Q: What does PET-MAD-S 1.6 (machine-learned potential) give for SrCaCuP2 (Cmc21)?
A: The unit-cell volume is 450.8 Å³ and the number of formula units Z is 4.

Task: estimate the HSE06 hybrid DFT result for LaWO3 (Pnma).
Answer: unit-cell volume (Z = 4) 262.4 Å³ and volume per atom 13.12 Å³

Task: estimate the HSE12s result for NbMoRh2Al4 (P-4m2).
Answer: unit-cell volume (8 atoms) 118.3 Å³ and volume per atom 14.79 Å³

Task: estimate the r2SCAN meta-GGA result for ZrCuIn (P63mc).
Answer: unit-cell volume 114.0 Å³, number of atoms in the cell 6 and volume per atom 19.00 Å³

Q: What does HSE06 hybrid DFT give for FrNa4Br5 (Immm)?
A: The unit-cell volume is 658.8 Å³, the number of atoms in the cell is 20 and the volume per atom is 32.94 Å³.

Task: estimate the PBE+D3(BJ) result for SbTaS2Se2 (P-6m2).
Answer: unit-cell volume 130.8 Å³ and number of formula units Z 1

Task: estimate the MACE-MPA-0 (machine-learned potential) result for IrAlO4 (Cmmm).
Answer: unit-cell volume (12 atoms) 121.9 Å³

Task: estimate the PET-OMat-S (machine-learned potential) result for HfTi2Cu (P4/mmm).
Answer: unit-cell volume 68.48 Å³, number of formula units Z 1 and volume per atom 17.12 Å³